Calculated properties

formula & symmetry & functional & result \\
\hline
TiAl3-type NbGa3 & - & DFT (r2SCAN) & plasma frequency along the a axis 2.1 eV; Drude plasma energy ħω_p in the c direction 2.2 eV \\
La3Mg2Ag3In & #38 & DFT (r2SCAN) & plasma energy ħω_p 3.0 eV; r.m.s. band velocity at the Fermi level 0.31 ×10⁶ m/s; ħω_ln 8.4 meV; λ-weighted rms phonon frequency √⟨ω²⟩ 11 meV; product λ⟨ω²⟩ of electron-phonon coupling strength and mean-square phonon energy 77 meV²; phonon energy at 50% of the integrated e-ph coupling strength λ 8.1 meV \\
Y2AsS & R-3m & DFT (r2SCAN) & plasma energy ħω_p 5.0 eV; r.m.s. band velocity at the Fermi level 0.85 ×10⁶ m/s; ħω_ln 19 meV; λ-weighted rms phonon frequency √⟨ω²⟩ 21 meV; product λ⟨ω²⟩ of electron-phonon coupling strength and mean-square phonon energy 140 meV²; phonon energy at 50% of the integrated e-ph coupling strength λ 18 meV \\
TiNb5Ir2 & #115 & DFT (r2SCAN) & plasma frequency along the a axis 4.1 eV; Drude plasma energy ħω_p in the c direction 4.3 eV \\
SmPd2Ge2 & #139 & DFT (r2SCAN) & plasma frequency along the a axis 4.7 eV; Drude plasma energy ħω_p in the c direction 6.8 eV \\
LaRu2As2 & #139 & DFT (r2SCAN) & plasma energy ħω_p 4.2 eV; r.m.s. band velocity at the Fermi level 0.53 ×10⁶ m/s; ħω_ln 5.3 meV; λ-weighted rms phonon frequency √⟨ω²⟩ 10 meV; product λ⟨ω²⟩ of electron-phonon coupling strength and mean-square phonon energy 150 meV²; phonon energy at 50% of the integrated e-ph coupling strength λ 4.3 meV \\
Er2Rh3Si & #166 & DFT (r2SCAN) & plasma energy ħω_p 4.5 eV; r.m.s. band velocity at the Fermi level 0.52 ×10⁶ m/s; ħω_ln 14 meV; λ-weighted rms phonon frequency √⟨ω²⟩ 18 meV; product λ⟨ω²⟩ of electron-phonon coupling strength and mean-square phonon energy 150 meV²; phonon energy at 50% of the integrated e-ph coupling strength λ 14 meV \\
Rh4AlSi3 & R3 & DFT (r2SCAN) & plasma energy ħω_p 3.1 eV; r.m.s. band velocity at the Fermi level 0.28 ×10⁶ m/s; sum of the spin-up and spin-down DOS at the Fermi energy 0.61 per eV per atom; electron–phonon coupling constant λ 0.72; transport electron-phonon coupling constant 0.77; phonon energy at which the cumulative transport electron-phonon coupling reaches half its total 17 meV \\
CaAg & #63 & DFT (r2SCAN) & plasma energy ħω_p 5.1 eV; r.m.s. band velocity at the Fermi level 0.62 ×10⁶ m/s; ħω_ln 9.6 meV; λ-weighted rms phonon frequency √⟨ω²⟩ 13 meV; product λ⟨ω²⟩ of electron-phonon coupling strength and mean-square phonon energy 46 meV²; phonon energy at 50% of the integrated e-ph coupling strength λ 9.3 meV \\
SrMgPd & #62 & DFT (r2SCAN) & plasma energy ħω_p 4.0 eV; r.m.s. band velocity at the Fermi level 0.62 ×10⁶ m/s; ħω_ln 12 meV; λ-weighted rms phonon frequency √⟨ω²⟩ 16 meV; product λ⟨ω²⟩ of electron-phonon coupling strength and mean-square phonon energy 51 meV²; phonon energy at 50% of the integrated e-ph coupling strength λ 11 meV \\
DyPdIn & #189 & DFT (r2SCAN) & plasma frequency along the a axis 2.9 eV; Drude plasma energy ħω_p in the c direction 5.1 eV \\
TbRu2Si2 & #139 & DFT (r2SCAN) & plasma energy ħω_p 4.8 eV; r.m.s. band velocity at the Fermi level 0.59 ×10⁶ m/s; ħω_ln 20 meV; λ-weighted rms phonon frequency √⟨ω²⟩ 27 meV; product λ⟨ω²⟩ of electron-phonon coupling strength and mean-square phonon energy 210 meV²; phonon energy at 50% of the integrated e-ph coupling strength λ 18 meV \\